Calculated properties

rhombohedral NiFe3Si4 (R3, #146); r²SCAN (remark: doubtful: it includes the strain energy of another functional's geometry); ΔHf -0.31 eV/atom
rhombohedral IrBa2Ge (R3m, #160); r²SCAN+rVV10; mean net atomic charge of Ba from Bader analysis 0.84 e; mean net atomic charge of Ir from Bader analysis -1.39 e; mean net atomic charge of Ge from Bader analysis -0.29 e